We ran PBEsol on rhombohedral YGaO$_3$ (R32) and found that its static dielectric constant is 19.0.
When tetragonal AgCd$_2$GaSe$_4$ (I-42m) is calculated with r2SCAN and r2SCAN+rVV10, the static dielectric constant is 10.2.
We ran r2SCAN and PBEsol+U on spinel magnesium thiochromite and found that its static dielectric constant is 11.3.
We ran r2SCAN on monoclinic CaHfSi$_2$O$_7$ (C2) and found that its static dielectric constant is 11.2.
We ran r2SCAN+U on Li2NiO3 (C2/m) and found that its static dielectric constant is 15.8.
We ran PBEsol on rhombohedral SrLa$_2$SnO$_6$ (R-3) (-4.5% uniaxial deformation along [11-20]) and found that its static dielectric constant is 21.4.
We ran PBEsol on rhombohedral Mg$_2$YNbO$_6$ (R3) (constrained to the Mg$_2$ScNbO$_6$ lattice) and found that its static dielectric constant is 15.8.
We ran r2SCAN and r2SCAN+rVV10 on Ba2SnS4 (P21/c) and found that its static dielectric constant is 12.5.
When rhombohedral NaGaO$_2$ (sodium gallate) (R-3m) ((0001) biaxial strain, ε$_∥$ = +3%, ε$_⊥$ = 0) is calculated with PBEsol, the static dielectric constant is 13.3.
When Pb2BiIn3S8 (C2/m) is calculated with r2SCAN, the static dielectric constant is 63.5.
When orthorhombic SrScAgS$_3$ (Cmcm) is calculated with r2SCAN, the static dielectric constant is 28.3.
We ran HSE06 on tetragonal Li$_2$MgGeTe$_4$ (I-4) and found that its static dielectric constant is 7.9.
When cubic Ca$_6$ZrSe$_8$ (Fm-3m) (+1.2% (111) biaxial strain) is calculated with PBEsol, the static dielectric constant is 14.1.
When Ca2ZrTiSi2O10 (P-1) is calculated with r2SCAN, the static dielectric constant is 19.2.
When trigonal Mg$_4$GeSiO$_8$ (P3m1) is calculated with PBEsol, the static dielectric constant is 8.3.
When Ba2TiPbO6 (Fm-3m) is calculated with r2SCAN, the static dielectric constant is 43.7.
We ran r2SCAN and r2SCAN+rVV10 on RbAuS (Cmcm) and found that its static dielectric constant is 7.4.
When YMoN3 (Ama2) is calculated with PBEsol (remark: doubtful), the static dielectric constant is 25.7.
When monoclinic KSbSe$_2$ (C2/c) is calculated with PBEsol (remark: doubtful), the static dielectric constant is 17.0.
We ran PBEsol on rhombohedral Na$_2$SnTeO$_6$ (R3) (-1% uniaxial deformation along [0001]) and found that its static dielectric constant is 8.0.
We ran r2SCAN+D3(BJ)-ATM on tetragonal Li$_2$AcBS$_4$ (I-42m) and found that its static dielectric constant is 10.6.
When CsCl-type KH (Pm-3m) is calculated with PBEsol, the static dielectric constant is 10.8.
We ran N12 on monoclinic RbKTe$_5$ (Cm) (remark: doubtful) and found that its static dielectric constant is 27.2.
We ran r2SCAN on tetragonal SrAl$_2$Te$_4$ (I422) (-0.75% (001) biaxial strain) and found that its static dielectric constant is 11.1.